Calculated properties

Compound & Method & Remark & n-type Schottky barrier [eV] & p-type Schottky barrier [eV] \\
\hline
AuZn(100)/SrO(100) & r²SCAN+rVV10 with HSE06 band edges & this method failed a lab check: a barrier's change between two metals on one substrate & 0.917 & 3.86 \\